{"formula": "MgZn3S4", "sg": "P-43m", "xc": "PET-MAD-S 1.6 (machine-learned potential)", "volume of the conventional unit cell [Å³]": 162.5, "number of formula units Z": 1}
{"formula": "Ti24O47(O2)", "sg": "Amm2, No. 38", "xc": "r²SCAN", "volume of the conventional unit cell (Z = 2) [Å³]": 1511}
{"formula": "K5I4Br", "sg": "Immm, No. 71", "xc": "r2SCAN+rVV10", "volume of the conventional unit cell (20 atoms) [Å³]": 827.4}
{"formula": "antiperovskite Co3SnC", "xc": "r²SCAN", "volume of the conventional unit cell [Å³]": 55.95, "number of atoms in the cell": 5}
{"formula": "Ge3SnS3Te", "sg": "Amm2, No. 38", "xc": "PET-OMAD-S (machine-learned potential)", "volume of the conventional unit cell [Å³]": 361.6, "number of formula units Z": 2}
{"formula": "Ba3Mn2Ge4O14", "sg": "C2, No. 5", "xc": "r2SCAN+U", "volume of the conventional unit cell (Z = 2) [Å³]": 667.0, "volume per atom [Å³]": 14.50}
{"formula": "UNbVO8", "sg": "P-1, No. 2", "xc": "r2SCAN+rVV10", "volume of the conventional unit cell (22 atoms) [Å³]": 293.0, "volume per atom [Å³]": 13.32}
{"formula": "CeTh2O6", "sg": "P-3m1, No. 164", "xc": "GGA-PBEsol", "volume of the conventional unit cell (Z = 1) [Å³]": 125.3, "volume per atom [Å³]": 13.92}
{"formula": "MnZn3Se4", "sg": "P-43m, No. 215", "xc": "GGA-PBEsol", "volume of the conventional unit cell (Z = 1) [Å³]": 180.2}
{"formula": "BaBiBS4", "sg": "C2/m, No. 12", "xc": "r²SCAN", "volume of the conventional unit cell (Z = 4) [Å³]": 716.0}
{"formula": "Fe2SnPb3", "sg": "Fmm2, No. 42", "xc": "GGA-PBEsol", "volume of the conventional unit cell [Å³]": 493.9, "number of formula units Z": 4}
{"formula": "La2NiFeO6", "sg": "P2_1/c, No. 14", "xc": "r2SCAN+U", "volume of the conventional unit cell [Å³]": 236.6, "number of atoms in the cell": 20, "volume per atom [Å³]": 11.83}
{"formula": "Er5Si3", "sg": "P6_3/mcm, No. 193", "xc": "r2SCAN+rVV10", "volume of the conventional unit cell [Å³]": 372.0, "number of formula units Z": 2}
{"formula": "defect chalcopyrite cadmium selenogallate", "xc": "PW91", "volume of the conventional unit cell (14 atoms) [Å³]": 374.4}
{"formula": "Pd7InAs2", "sg": "I4/mmm", "xc": "r²SCAN", "volume of the conventional unit cell [Å³]": 328.0, "number of atoms in the cell": 20, "volume per atom [Å³]": 16.40}
{"formula": "Ni3O4 spinel", "xc": "GGA-PBEsol", "volume of the conventional unit cell [Å³]": 514.3, "number of formula units Z": 8}
{"formula": "RbKSb2F8", "sg": "C2, No. 5", "xc": "BEEF-vdW", "volume of the conventional unit cell (24 atoms) [Å³]": 495.6}
{"formula": "CaFeH4", "sg": "Cmcm", "xc": "GGA-PBEsol", "volume of the conventional unit cell [Å³]": 193.0, "number of formula units Z": 4, "volume per atom [Å³]": 8.040}
{"formula": "RbAsCl6", "sg": "R-3m, No. 166", "xc": "r2SCAN+rVV10", "volume of the conventional unit cell (hexagonal axes, Z = 3) [Å³]": 636.5}
{"formula": "CuFeTeSe", "sg": "Pmm2, No. 25", "xc": "r²SCAN", "volume of the conventional unit cell [Å³]": 94.12, "number of formula units Z": 1, "volume per atom [Å³]": 23.53}
{"formula": "Al8BSi5", "sg": "R-3m", "xc": "PET-OMat-S (machine-learned potential)", "volume of the conventional unit cell (hexagonal axes) [Å³]": 840.0, "number of formula units Z": 3}
{"formula": "HfTaC2", "sg": "P4/mmm", "xc": "GGA-PBEsol", "volume of the conventional unit cell [Å³]": 46.04, "number of atoms in the cell": 4, "volume per atom [Å³]": 11.51}
{"formula": "K2BiPaO6", "sg": "Fm-3m, No. 225", "xc": "r²SCAN", "volume of the conventional unit cell [Å³]": 618.8, "number of atoms in the cell": 40}
{"formula": "Y2Pd2Zn15", "sg": "R-3m, No. 166", "xc": "r²SCAN", "volume of the conventional unit cell (hexagonal axes) [Å³]": 884.1, "number of formula units Z": 3}
{"formula": "IrCo5Al6", "sg": "Cmmm, No. 65", "xc": "HSE", "volume of the conventional unit cell [Å³]": 276.9, "number of formula units Z": 2, "volume per atom [Å³]": 11.54}
{"formula": "Fe2CoPd3", "sg": "P2/m, No. 10", "xc": "HSE", "volume of the conventional unit cell [Å³]": 86.40, "number of atoms in the cell": 6}
{"formula": "ZrCl4", "sg": "P2/c", "xc": "PET-OMat-S+D3(BJ) (machine-learned potential)", "volume of the conventional unit cell (Z = 2) [Å³]": 276.5}
{"formula": "ZrSiS4", "sg": "I4_1/a, No. 88", "xc": "r²SCAN", "volume of the conventional unit cell (Z = 4) [Å³]": 453.8}
{"formula": "SbI3F8", "sg": "P-1", "xc": "SevenNet-0+D3(BJ) (machine-learned potential)", "volume of the conventional unit cell [Å³]": 259.2, "number of atoms in the cell": 12, "volume per atom [Å³]": 21.60}
{"formula": "Zr2W3B3", "sg": "P21/m", "xc": "r²SCAN", "volume of the conventional unit cell (Z = 8) [Å³]": 840.3, "volume per atom [Å³]": 13.13}
{"formula": "Si6GeC5", "sg": "Pm, No. 6", "xc": "PET-OMat-S (machine-learned potential)", "volume of the conventional unit cell [Å³]": 149.4, "number of atoms in the cell": 12}
{"formula": "GaAlNAs", "sg": "Pmm2", "xc": "r²SCAN", "volume of the conventional unit cell (Z = 1) [Å³]": 64.16, "volume per atom [Å³]": 16.04}